PBEsol gives Y2ScInN4 (R-3m) a cell volume (hexagonal axes) of 313.4 Å³ and a number of formula units Z of 3. r2SCAN+rVV10 gives Ni₂SeS (Pmma) a cell volume of 1190 Å³ and a number of formula units Z of 20. rev-vdW-DF2 predicts that TiVZn4 (P4/mmm) has a cell volume (Z = 1) of 85.38 Å³. HSE06 predicts that Zn₂BN₂Cl (C2/c) has a cell volume (24 atoms) of 341.5 Å³.